Calculated properties

compound & functional & calculated least direct gap by G0W0 with spin-orbit coupling [eV] & calculated excess of the least direct gap over the band gap by G0W0 with spin-orbit coupling [eV] \\
\hline
hexagonal GST & G₀W₀@r2SCAN (with r2SCAN's spin-orbit coupling added) & 0.36 & 0.00 \\